First-principles data

When C11H20AuClN4O (P-1) is calculated with r2SCAN+rVV10 shifted to the HSE06 gap, the direct absorption onset at α = 1 μm⁻¹ is 4.10 eV, the calculated onset–gap separation (E_onset − E_gap) is 0.16 eV, the direct absorption onset at α = 10 μm⁻¹ is 4.20 eV, the linear absorption coefficient (direct transitions, 589 nm) is 0.00 per μm and the ideal solar cell efficiency for a 0.5 μm thick absorber with direct absorption only is 0.0 %.
When KCoRuCl6 (C2) is calculated with r2SCAN+U+rVV10 shifted to the HSE06 gap, the calculated onset–gap separation (E_onset − E_gap) is 0.12 eV, the direct absorption onset at α = 10 μm⁻¹ is 3.69 eV, the linear absorption coefficient (direct transitions, 589 nm) is 0.049 per μm and the ideal solar cell efficiency for a 0.5 μm thick absorber with direct absorption only is 9.9 %.